[r2SCAN+rVV10 with HSE06 band edges] Tl2HfSe3 [P21/m], interstitial Hf (remark: further charges may be stable): (4+/3+) transition level above the valence band = 0.11 eV, (4+/3+) transition level below the conduction band = 0.92 eV, (3+/2+) triple donor level above the valence band = 0.37 eV, (3+/2+) triple donor level below the conduction band = 0.65 eV, (2+/+) double donor level above the valence band = 0.91 eV, (2+/+) double donor level below the conduction band = 0.12 eV
[hybrid DFT (HSE06)] rock-salt lead monoselenide [Fm-3m, cubic], Pb vacancy (V(Pb)): acceptor ionization energy (0/−) = 0.00 eV, (0/−) acceptor level below the conduction band = 0.72 eV, (−/2−) double acceptor level above the valence band = 0.00 eV, (−/2−) double acceptor level below the conduction band = 0.72 eV
[DD-RSH-CAM] Sr4Se3S [P4/mmm, tetragonal], interstitial S (S(i)): (2+/+) double donor level above the valence band = 0.24 eV, (2+/+) double donor level below the conduction band = 3.56 eV, (+/0) donor level above the valence band = 0.46 eV, donor ionization energy (+/0) = 3.33 eV, (0/2−) transition level above the valence band = 3.44 eV, (0/2−) transition level below the conduction band = 0.36 eV
[hybrid DFT (HSE06)] monoclinic rubidium tantalate, Hf-for-Ta substitution (Hf(Ta)), site 4h at 0 0.19 0.5: acceptor ionization energy (0/−) = 0.80 eV, (0/−) acceptor level below the conduction band = 4.33 eV
[r2SCAN+rVV10 with HSE06 band edges] Sb2Se3 [C2/m], Se on Sb's site, site 4i at 0.11 0 0.45 (remark: further charges may be stable): (+/−) transition level above the valence band = 0.30 eV, (+/−) transition level below the conduction band = 0.53 eV
[r2SCAN with HSE06 band edges] BaPdP2O8 [C2/m, monoclinic], Cr-for-Pd substitution (Cr(Pd)) (remark: further charges may be stable): (+/0) donor level above the valence band = 0.90 eV, donor ionization energy (+/0) = 1.70 eV, acceptor ionization energy (0/−) = 1.91 eV, (0/−) acceptor level below the conduction band = 0.69 eV
[hybrid DFT (HSE06)] Al2Ag2TeS3 [C2, monoclinic], Al vacancy (V(Al)) (remark: further charges may be stable): (2−/3−) triple acceptor level above the valence band = 1.85 eV, (2−/3−) triple acceptor level below the conduction band = 0.75 eV
[DD-RSH-CAM] HgCuAgGeS4 [I-4, tetragonal], Tm-for-Hg substitution (Tm(Hg)) (remark: 4f levels left out): (+/0) donor level above the valence band = 1.34 eV, donor ionization energy (+/0) = 0.00 eV